We ran anisotropic Eliashberg theory in r2SCAN on Li₃Pd₂H (P3̄m1) and found that its superconducting temperature by anisotropic Eliashberg theory in r2SCAN is 0.0 K.